DFT results

formula, space group, theory, elastic constant (C44) [GPa], elastic constant (C55) [GPa], elastic constant (C66) [GPa]
orthorhombic intermetallic HfCu6Al6, "Immm, no. 71", r2SCAN, 73.8, 90.7, 80.9